Calculated properties

## TiWAlC (P-6m2, #187), under uniaxial strain of +1% in the [1-100] direction, other dimensions fixed
PET-MAD-S 1.6 (machine-learned potential) results
ΔE vs. the undeformed cell: 1.206 meV/atom
axial stress under uniaxial loading (tensile positive): 2.949 GPa